Calculated properties

1. MoPd4Ag (Pmmm), -1.2% biaxial strain in the (010) plane: PBEsol+DMFT electronic specific-heat coefficient γ 9.000 mJ/(mol K²)
2. BaCe$_{4}$S$_{8}$ (C2/m): r²SCAN+rVV10 distance to the convex hull 141 meV per atom, cohesive energy E$_{c}$ 5.56 eV/atom, density of states at the Fermi level 1.58 per eV per atom, bare Sommerfeld coefficient 48.4 mJ/(mol K²), ρ$_{calc}$ 3.69 g/cm³
3. ordered AlSb$_{0.75}$As$_{0.25}$ (P$\bar{4}$3m): r²SCAN+rVV10, harmonic, at constant volume constant-volume heat capacity at 298 K (r2SCAN, harmonic approximation) 45.0 J/(mol K)
4. BiSb9 (Cm): r²SCAN+rVV10 distance to the convex hull 3 meV per atom, cohesive energy E$_{c}$ 2.77 eV/atom, density of states at the Fermi level 0.04 per eV per atom, bare Sommerfeld coefficient 0.9 mJ/(mol K²), ρ$_{calc}$ 6.93 g/cm³, formation energy E$_{f}$ calculated with spin–orbit coupling (SOC) 0.006 eV/atom